Compound & Space group & Theory & Result \\
\hline
1T-HfSe2 & P-3m1, no. 164 & r2SCAN+rVV10 & unit cell volume (3 atoms) 75.58 Å³ \\
Fe6VGe & P4/mmm, no. 123 & DFT (r2SCAN) & unit cell volume 96.08 Å³; number of formula units Z 1 \\
Ag4Al & I4/m & DFT (PBEsol) & volume of the unit cell 162.9 Å³; number of atoms in the cell 10 \\
PdPt3 & P6_3/mmc, no. 194 & MACE-MPA-0 (machine-learned potential) & unit cell volume (Z = 2) 125.5 Å³ \\
Nb4W2C5Si & P3m1, no. 156 & DFT (PBEsol) & volume of the unit cell 140.4 Å³; number of atoms in the cell 12 \\
Tl2SeCl4Br2 & I4/mmm, no. 139 & hybrid DFT (HSE06) & unit cell volume (18 atoms) 536.9 Å³ \\
In5ZnMg4 & P4/mmm, no. 123 & DFT (r2SCAN) & unit cell volume 221.2 Å³; number of formula units Z 1 \\
ZrInKF6 & P-31c, no. 163 & DFT (r2SCAN) & cell volume V (Z = 2) 340.9 Å³; volume per atom 18.94 Å³ \\